Calculated properties

* Ti4GaC2S in P-6m2: HSE06 hybrid DFT unit-cell volume (8 atoms) 103.0 Å³, volume per atom 12.87 Å³
* bct Sn in I4/mmm, #139: r2SCAN meta-GGA unit-cell volume 54.25 Å³, number of atoms in the cell 2